Computed values

1. Pu2OBr3 (C2/m): r2SCAN+rVV10 shifted to the HSE06 gap theoretical absorption threshold measured from the band-gap energy 0.02 eV, threshold energy for direct absorption of 10 per micrometer 1.01 eV, direct optical absorption coefficient α at λ = 589 nm 3.9 per μm, maximum theoretical PV efficiency for a 0.5-micrometer-thick absorber (direct absorption only) 30.0 %
2. AuF2 (gold difluoride) (I4/mcm): r2SCAN shifted to the HSE06 gap + SOC theoretical absorption threshold measured from the band-gap energy 0.08 eV, threshold energy for direct absorption of 10 per micrometer 1.96 eV, direct optical absorption coefficient α at λ = 589 nm 28 per μm, maximum theoretical PV efficiency for a 0.5-micrometer-thick absorber (direct absorption only) 27.1 %
3. Ag3AsSe4 (Pmn21): r2SCAN+rVV10 shifted to the HSE06 gap theoretical absorption threshold measured from the band-gap energy 0.12 eV, threshold energy for direct absorption of 10 per micrometer 1.89 eV, direct optical absorption coefficient α at λ = 589 nm 21 per μm, maximum theoretical PV efficiency for a 0.5-micrometer-thick absorber (direct absorption only) 26.5 %
4. SrLaAgTeS2 (Cmcm): r2SCAN+rVV10 shifted to the HSE06 gap theoretical absorption threshold measured from the band-gap energy 1.01 eV, threshold energy for direct absorption of 10 per micrometer 3.22 eV, direct optical absorption coefficient α at λ = 589 nm 0.25 per μm, maximum theoretical PV efficiency for a 0.5-micrometer-thick absorber (direct absorption only) 9.4 %
5. CsSrTiI6 (P1): r2SCAN+U+rVV10 shifted to the HSE06 gap theoretical absorption threshold measured from the band-gap energy 0.19 eV, threshold energy for direct absorption of 10 per micrometer 3.09 eV, direct optical absorption coefficient α at λ = 589 nm 0.00 per μm, maximum theoretical PV efficiency for a 0.5-micrometer-thick absorber (direct absorption only) 11.2 %
6. RbCuMn2Cl8 (P-3): r2SCAN+U+rVV10 shifted to the HSE06 gap theoretical absorption threshold measured from the band-gap energy 0.17 eV, threshold energy for direct absorption of 10 per micrometer 1.02 eV, direct optical absorption coefficient α at λ = 589 nm 13 per μm, maximum theoretical PV efficiency for a 0.5-micrometer-thick absorber (direct absorption only) 22.8 %
7. Cs2KHTe (P4/mmm): r2SCAN+rVV10 shifted to the HSE06 gap theoretical absorption threshold measured from the band-gap energy 0.50 eV, threshold energy for direct absorption of 10 per micrometer 3.62 eV, direct optical absorption coefficient α at λ = 589 nm 0.00 per μm, maximum theoretical PV efficiency for a 0.5-micrometer-thick absorber (direct absorption only) 4.7 %
8. Ti3ICl7 (Cm): r2SCAN+U+rVV10 shifted to the HSE06 gap theoretical absorption threshold measured from the band-gap energy 0.08 eV, threshold energy for direct absorption of 10 per micrometer 1.25 eV, direct optical absorption coefficient α at λ = 589 nm 0.42 per μm, maximum theoretical PV efficiency for a 0.5-micrometer-thick absorber (direct absorption only) 23.3 %
9. SrCaSi2P4 (I-4): r2SCAN shifted to the HSE06 gap theoretical absorption threshold measured from the band-gap energy 0.76 eV, threshold energy for direct absorption of 10 per micrometer 3.00 eV, direct optical absorption coefficient α at λ = 589 nm 0.00 per μm, maximum theoretical PV efficiency for a 0.5-micrometer-thick absorber (direct absorption only) 7.1 %
10. Dy4Bi2S9 (Pnma): r2SCAN shifted to the HSE06 gap (remark: 4f levels left out) theoretical absorption threshold measured from the band-gap energy 0.39 eV, threshold energy for direct absorption of 10 per micrometer 2.69 eV, direct optical absorption coefficient α at λ = 589 nm 1.1 per μm, maximum theoretical PV efficiency for a 0.5-micrometer-thick absorber (direct absorption only) 17.7 %
11. Tl3Sm2HoTe6 (C2/m): r2SCAN+rVV10 shifted to the HSE06 gap (remark: 4f levels left out) theoretical absorption threshold measured from the band-gap energy 1.31 eV, threshold energy for direct absorption of 10 per micrometer 2.75 eV, direct optical absorption coefficient α at λ = 589 nm 0.14 per μm, maximum theoretical PV efficiency for a 0.5-micrometer-thick absorber (direct absorption only) 5.9 %
12. C11H15Cl2NO6 (P-1): r2SCAN+rVV10 shifted to the HSE06 gap theoretical absorption threshold measured from the band-gap energy 0.01 eV, threshold energy for direct absorption of 10 per micrometer 2.52 eV, direct optical absorption coefficient α at λ = 589 nm 0.00 per μm, maximum theoretical PV efficiency for a 0.5-micrometer-thick absorber (direct absorption only) 7.5 %